Calculated properties

| Compound | Space group | Theory | Result |
|---|---|---|---|
| CoNi3Cu2 | P3m1 | EAM (force field) | volume of the unit cell (6 atoms) 67.45 Å³; volume per atom 11.24 Å³ |
| monazite-type CaSO<sub>4</sub> | - | r²SCAN | volume of the unit cell (24 atoms) 285.6 Å³; volume per atom 11.90 Å³ |
| Ba2AgHfS5 | Cmc21 | r2SCAN+rVV10 | volume of the unit cell (Z = 4) 896.0 Å³ |
| Ga<sub>4</sub>NSb<sub>3</sub> | P-4m2 | LDA | volume of the unit cell (8 atoms) 183.8 Å³ |
| In<sub>2</sub>ZnCu<sub>2</sub>SeS<sub>4</sub> | Cm | r²SCAN | volume of the unit cell 430.6 Å³; number of formula units Z 2 |
| RbFeH<sub>2</sub>P<sub>2</sub>O<sub>6</sub> | P6<sub>3</sub>mc | r2SCAN+U | volume of the unit cell 316.3 Å³; number of atoms in the cell 24 |
| InTaO4 | Cmmm | r²SCAN | volume of the unit cell 148.3 Å³; number of atoms in the cell 12 |
| SrB<sub>6</sub> | Pm-3m | revPBE+U | volume of the unit cell 75.27 Å³; number of formula units Z 1; volume per atom 10.75 Å³ |